First-principles data

- Cl4 Cs2 I2 Sn1 [I4/mmm]: HSE06 hybrid DFT unit-cell volume (Z = 2) 692.4 Å³
- B6 Co2 Y1 [Cmmm]: r2SCAN meta-GGA volume of the conventional unit cell (Z = 2) 159.8 Å³
- Hf1 La1 O1 Y2 [P4/mmm]: SevenNet-0 (machine-learned potential) (remark: doubtful: it relaxed to a cell whose proportions differ from the given one's by over 8%) cell volume V 125.4 Å³, number of atoms in the cell 5
- Mo1 Pt2 Si3 Zr3 [Amm2]: GGA-PBEsol volume of the unit cell (Z = 2) 291.5 Å³
- Nb1 Pt2 Si6 W2 [Cm]: r2SCAN meta-GGA volume of the conventional unit cell (Z = 2) 318.7 Å³
- Mg3 Pt1 [P63/mmc]: r2SCAN meta-GGA cell volume (Z = 2) 151.4 Å³, volume per atom 18.93 Å³
- Ca1 Ge2 Ru2 [I4/mmm]: r2SCAN meta-GGA cell volume 180.7 Å³, number of formula units Z 2
- Tb3Cu2Ge4 [C2/m]: r2SCAN meta-GGA cell volume V (18 atoms) 354.4 Å³
- Cd1 Mg2 Ru1 [Imm2]: GGA-PBEsol unit-cell volume 135.4 Å³, number of formula units Z 2, volume per atom 16.93 Å³
- WCuAl2 [P4/mmm]: r2SCAN meta-GGA volume of the unit cell (4 atoms) 55.73 Å³
- Pt3 Ta5 [Cmmm]: r2SCAN meta-GGA unit cell volume (Z = 2) 267.9 Å³
- B1 Ce1 Co4 [P6/mmm]: r2SCAN meta-GGA cell volume V 148.3 Å³, number of atoms in the cell 12
- Pt1 V5 Zn2 [P-4m2]: r2SCAN meta-GGA conventional cell volume 107.3 Å³, number of formula units Z 1
- PtPd4Cu4 [I4/mmm]: PET-OMAD-S (machine-learned potential) volume of the unit cell 239.4 Å³, number of atoms in the cell 18, volume per atom 13.30 Å³
- hcp lutetium: GGA-PBE unit cell volume 57.92 Å³, number of atoms in the cell 2
- KZnAs [P4/nmm]: r2SCAN meta-GGA unit cell volume (6 atoms) 145.3 Å³, volume per atom 24.22 Å³